Calculations on YCu4Si3 (space group P4/mmm) with r2SCAN meta-GGA yield a Re(ε) at 633 nm of -2.6 and an imaginary permittivity ε″ at 633 nm of 11.
Calculations on Mg7Ag2Zn2 (space group Imm2) with r2SCAN meta-GGA yield an elastic constant C11 of 75.9 GPa, an elastic constant C12 of 40.2 GPa, an elastic constant C13 of 27.1 GPa, an elastic constant C22 of 71.3 GPa, an elastic constant C23 of 48.9 GPa and an elastic constant C33 of 89.9 GPa.